r2SCAN+D3(BJ) gives an isolated sheet of FeRhSe$_{2}$ (P$\bar{4}$m2, #115) (number of layers: 2) a cleavage energy of 0.51 J m⁻². r2SCAN+rVV10 gives a sheet of CoTeBr (C2/m) (2 layers) a cleavage energy of 0.31 J m⁻². LDA gives an isolated sheet of α-GeS (number of layers: 2) a cleavage energy of 0.55 J m⁻². rVV10 gives an isolated sheet of MoS$_{5}$SeTa$_{2}$ (Cm, #8) (1-layer) a cleavage energy of 0.47 J m⁻². PET-OMat-S+D3(BJ) (machine-learned potential) gives an isolated sheet of Ga$_{2}$Mg$_{2}$S$_{2}$Se$_{3}$ (P$\bar{3}$m1, #164) (1-layer) a cleavage energy of 0.29 J m⁻². optB88-vdW predicts that an isolated sheet of PtSe$_{4}$Sn (C2/m, #12) (number of layers: 3) has a cleavage energy of 0.38 J m⁻². r2SCAN+rVV10 predicts that an isolated sheet of ordered NiTe$_{0.5}$Se$_{1.5}$ (R$\bar{3}$m, #166) (number of layers: 2) has a cleavage energy of 0.47 J m⁻². rVV10 gives a sheet of HfNb2Te6 (C2/m) (1 layer) a cleavage energy of 0.41 J m⁻². rVV10 gives a sheet of Ti2PSe2 (R-3m) (3 layers) a cleavage energy of 0.51 J m⁻². rVV10 predicts that an isolated sheet of ordered GaTe$_{0.5}$Se$_{0.5}$ (C2/m, #12) (1-layer) has a cleavage energy of 0.31 J m⁻². rVV10 predicts that an isolated sheet of HfNb$_{2}$S$_{8}$Ta (C2/m, #12) (1-layer) has a cleavage energy of 0.46 J m⁻². r2SCAN+D3(BJ) gives an isolated sheet of PtSe$_{4}$Ti (C2/m, #12) (1-layer) a cleavage energy of 0.43 J m⁻². SCAN+rVV10 gives an isolated sheet of Al$_{2}$Mg$_{2}$S$_{3}$Te$_{2}$ (P$\bar{3}$m1, #164) (1-layer) a cleavage energy of 0.21 J m⁻². rVV10 predicts that an isolated sheet of Se$_{8}$TaZr$_{3}$ (C2/m, #12) (1-layer) has a cleavage energy of 0.42 J m⁻². LDA predicts that an isolated sheet of SeSn (P2$_{1}$/m, #11) (1-layer) (remark: doubtful: the cells may differ in a second way, such as a distortion that only some of them made, so their differences needn't come from the stated change) has a cleavage energy of 0.41 J m⁻². r2SCAN+D3(BJ) gives an isolated sheet of ordered Hf$_{0.6}$Zr$_{0.4}$S$_{0.8}$Se$_{1.2}$ (Cm, #8) (1-layer) a cleavage energy of 0.34 J m⁻². MACE-MPA-0+D3(BJ) (machine-learned potential) predicts that a sheet of LiZnCl3 (C2/m) (2 layers) has a cleavage energy of 0.20 J m⁻². rVV10 predicts that an isolated sheet of MoNbSe$_{4}$ (C2/m, #12) (1-layer) has a cleavage energy of 0.49 J m⁻². LDA predicts that an isolated sheet of 12H-CdI$_{2}$ (P$\bar{3}$m1, #164) (1-layer) has a cleavage energy of 0.20 J m⁻². HSE06+D3 gives an isolated sheet of NiPSe$_{3}$ (R$\bar{3}$, #148) (number of layers: 2) (remark: not the ground state) a cleavage energy of 0.24 J m⁻². rev-vdW-DF2 gives an isolated sheet of ordered HfS$_{1.5}$Se$_{0.5}$ (P$\bar{3}$m1, #164) (1-layer) a cleavage energy of 0.30 J m⁻². rVV10 gives an isolated sheet of Te$_{2}$V$_{3}$ (I4/mmm, #139) (1-layer) a cleavage energy of 0.54 J m⁻². r2SCAN+D3(BJ) predicts that an isolated sheet of CSe$_{3}$Ta$_{3}$ (R$\bar{3}$, #148) (number of layers: 2) has a cleavage energy of 0.55 J m⁻². r2SCAN+D3(BJ)-ATM predicts that an isolated sheet of ordered Hf$_{0.4}$Zr$_{0.6}$Se$_{2}$ (C2/m, #12) (number of layers: 2) has a cleavage energy of 0.31 J m⁻². BLYP+D3(BJ) gives an isolated sheet of AlSe (P6$_{3}$mc, #186) (number of layers: 4) a cleavage energy of 0.56 J m⁻². r2SCAN+rVV10 gives an isolated sheet of At$_{2}$Pb (R$\bar{3}$m, #166) (number of layers: 3) a cleavage energy of 0.22 J m⁻². r2SCAN+rVV10 gives an isolated sheet of Ca$_{2}$I$_{6}$Mn (P$\bar{3}$1m, #162) (number of layers: 2) a cleavage energy of 0.18 J m⁻². rev-vdW-DF2 gives an isolated sheet of F$_{2}$O$_{6}$P$_{2}$Te (P$\bar{3}$, #147) (number of layers: 2) a cleavage energy of 0.16 J m⁻². r2SCAN+rVV10 gives an isolated sheet of As$_{2}$F$_{12}$Mn (P$\bar{1}$, #2) (number of layers: 2) a cleavage energy of 0.24 J m⁻². PET-MAD-S 1.6+D3(BJ) (machine-learned potential) gives an isolated sheet of CuC$_{3}$NH$_{4}$I (P$\bar{1}$, #2) (number of layers: 2) a cleavage energy of 0.25 J m⁻². rVV10 predicts that a sheet of Pt4S3Se3Te2 (Cm) (2 layers) has a cleavage energy of 0.59 J m⁻². SevenNet-0+D3(BJ) (machine-learned potential) gives a sheet of SiSbSe3 (R-3) (2 layers) a cleavage energy of 0.36 J m⁻².